Calculated properties

lanthanum cobalt germanide La₃Co₂Ge₂ in Immm by r²SCAN => quadrupole coupling size (Ge) 9.88 MHz, highest NQR line (Ge) 1.55 MHz
barium scandium gallium telluride Ba₂ScGaTe₅ in Cmc2₁ by r2SCAN+rVV10 => quadrupole coupling size (Ga) 16.1 MHz, highest NQR line (Ga) 8.54 MHz
SrPdPtIn₂ intermetallic in P4/nmm by r²SCAN => quadrupole coupling size (Pd) 109 MHz, highest NQR line (Pd) 32.8 MHz
Ca2Mg3Ga2 in C2/m by r²SCAN => quadrupole coupling size (Ga) 16.7 MHz, highest NQR line (Ga) 8.94 MHz